HISS run on BaScPt2Zn in I-4m2 finished: calculated VBM–CBM gap = 0.00 eV
rMS-RPBEl run on ordered GaP0.2Sb0.8 in R3m finished: calculated VBM–CBM gap = 0.00 eV
DFT (r2SCAN) run on CsV5Se8 in C2/m finished: calculated VBM–CBM gap = 0.00 eV
hybrid DFT (HSE06) run on Rb2GaWF6 in Fm-3m finished: calculated VBM–CBM gap = 3.44 eV
SCAN run on zinc-blende NiN finished: calculated VBM–CBM gap = 0.00 eV
hybrid DFT (HSE06) run on (110)-oriented Cr2Ta2C3 surface in C2/m, 8.6 Å film finished: calculated VBM–CBM gap = 0.00 eV
DFT (r2SCAN) run on VFeRhIr in I-4m2 finished: calculated VBM–CBM gap = 0.00 eV
HSE06+D3 run on BiGa2S4 in P4/nnc finished: calculated VBM–CBM gap = 3.25 eV